Calculated properties

At the r2SCAN level, orthorhombic chromium cobalt boride (CrCoB) (space group Pnma) shows a field gradient Vzz (Cr) of -1.54 ×10²¹ V/m², a field gradient's asymmetry (Cr) of 0.93, a quadrupole coupling size (Cr) of 5.60 MHz, a highest NQR line (Cr) of 3.18 MHz, a field gradient Vzz (Co) of -2.43 ×10²¹ V/m² and a field gradient's asymmetry (Co) of 0.82.

According to r2SCAN, tetragonal intermetallic MgRh$_{2}$Ga (space group P4/mmm) has a field gradient Vzz (Ga) of 2.96 ×10²¹ V/m², a field gradient's asymmetry (Ga) of 0.00, a quadrupole coupling size (Ga) of 12.2 MHz and a highest NQR line (Ga) of 6.11 MHz.

According to r2SCAN+rVV10, monoclinic CdInIBr4 (space group C2/m) has a field gradient Vzz (I) of -43.6 ×10²¹ V/m², a field gradient's asymmetry (I) of 0.40, a quadrupole coupling size (I) of 726 MHz and a highest NQR line (I) of 211 MHz.

According to r2SCAN+rVV10, Tl2CdSnS4 (space group I-42m) has a field gradient Vzz (Tl) of -5.75 ×10²¹ V/m², a field gradient's asymmetry (Tl) of 0.02, a field gradient Vzz (Cd) of -6.56 ×10²¹ V/m², a field gradient's asymmetry (Cd) of 0.00, a field gradient Vzz (Sn) of -3.62 ×10²¹ V/m² and a field gradient's asymmetry (Sn) of 0.00.

At the r2SCAN level, Sc6TeSe3S2 (space group C2/m) shows a field gradient Vzz (Te) of 5.76 ×10²¹ V/m², a field gradient's asymmetry (Te) of 0.32, a field gradient Vzz (S) of -0.73 ×10²¹ V/m², a field gradient's asymmetry (S) of 0.72, a quadrupole coupling size (S) of 1.22 MHz and a highest NQR line (S) of 0.659 MHz.

According to r2SCAN, AcBiO4 (space group P21/c) has a field gradient Vzz (Bi) of 14.6 ×10²¹ V/m², a field gradient's asymmetry (Bi) of 0.53, a quadrupole coupling size (Bi) of 149 MHz, a highest NQR line (Bi) of 24.2 MHz, a field gradient Vzz (Ac) of 32.5 ×10²¹ V/m² and a field gradient's asymmetry (Ac) of 0.23.

According to r2SCAN, tetragonal lanthanum rhodium gallium phosphide (La$_{2}$Rh$_{4}$GaP$_{3}$) (space group P$\bar{4}$m2) has a field gradient Vzz (La) of -3.89 ×10²¹ V/m², a field gradient's asymmetry (La) of 0.74, a quadrupole coupling size (La) of 19.4 MHz, a highest NQR line (La) of 3.91 MHz, a field gradient Vzz (Ga) of -6.51 ×10²¹ V/m² and a field gradient's asymmetry (Ga) of 0.00.

At the r2SCAN+rVV10 level, triclinic ZnAl$_{2}$Te$_{2}$Se$_{2}$ (space group P1) shows a field gradient Vzz (Zn) of 0.38 ×10²¹ V/m², a field gradient's asymmetry (Zn) of 0.44, a quadrupole coupling size (Zn) of 1.12 MHz and a highest NQR line (Zn) of 0.326 MHz.

According to r2SCAN, tetragonal yttrium nickel rhodium phosphide (Y$_{2}$NiRh$_{4}$P$_{3}$) (space group P$\bar{4}$m2) has a field gradient Vzz (Y) of -1.92 ×10²¹ V/m², a field gradient's asymmetry (Y) of 0.13, a field gradient Vzz (Ni) of 0.17 ×10²¹ V/m², a field gradient's asymmetry (Ni) of 0.00, a quadrupole coupling size (Ni) of 0.669 MHz and a highest NQR line (Ni) of 0.334 MHz.

According to r2SCAN, monoclinic Ag$_{3}$SiF$_{7}$ (space group Cm) has a field gradient Vzz (Si) of 0.39 ×10²¹ V/m² and a field gradient's asymmetry (Si) of 0.45.

At the r2SCAN+rVV10 level, monoclinic potassium silver hafnium telluride (KAgHfTe$_{3}$) (space group P2$_{1}$/m) shows a field gradient Vzz (K) of -0.51 ×10²¹ V/m², a field gradient's asymmetry (K) of 0.98, a quadrupole coupling size (K) of 0.738 MHz, a highest NQR line (K) of 0.424 MHz, a field gradient Vzz (Ag) of -0.91 ×10²¹ V/m² and a field gradient's asymmetry (Ag) of 0.73.

At the r2SCAN level, orthorhombic intermetallic YAgGa$_{2}$ (space group Cmcm) shows a field gradient Vzz (Y) of 1.61 ×10²¹ V/m², a field gradient's asymmetry (Y) of 0.14, a field gradient Vzz (Ag) of -1.13 ×10²¹ V/m², a field gradient's asymmetry (Ag) of 0.51, a field gradient Vzz (Ga) of 2.53 ×10²¹ V/m² and a field gradient's asymmetry (Ga) of 0.12.